DFT results

[r2SCAN] DyCr6Ge6 [Amm2, orthorhombic]: D(E_F) = 0.32 per eV per atom, Sommerfeld parameter γ from the bare DOS at E_F = 9.9 mJ/(mol K²), D_calc = 7.37 g/cm³, total magnetic moment μ_tot excluding 4f electrons = 0.00 μB per formula unit